Simulation summary

## Ti₆Au₄InPb (space group I4/mmm)
DFT-r2SCAN results
remark: doubtful: the cells may be in different spin or electronic states, so their differences needn't come from the stated change
volume of the unit cell: 424.6 Å³
number of atoms in the cell: 24
volume per atom: 17.69 Å³

## Pt4NiCuGa2 (space group P4/mmm)
PET-OMat-S (machine-learned potential) results
volume of the unit cell (8 atoms): 113.8 Å³

## TmCuAs2 (space group P4/nmm)
MACE-MPA-0 (machine-learned potential) results
remark: not the ground state
volume of the unit cell (8 atoms): 147.7 Å³
volume per atom: 18.46 Å³

## LaYRhNi (space group Amm2)
r2SCAN+rVV10 results
volume of the unit cell (Z = 2): 172.0 Å³

## ReSSe (space group F4̄3m)
DFT-r2SCAN results
volume of the unit cell (48 atoms): 911.6 Å³

## RbCaCl₃ (space group P4/mbm)
DFT-r2SCAN results
volume of the unit cell (10 atoms): 302.4 Å³
volume per atom: 30.24 Å³

## coesite (SiO₂)
Vashishta (force field) results
volume of the unit cell (48 atoms): 566.6 Å³
volume per atom: 11.80 Å³

## HoNi₄Cd (space group F4̄3m)
DFT-r2SCAN results
volume of the unit cell (Z = 4): 334.1 Å³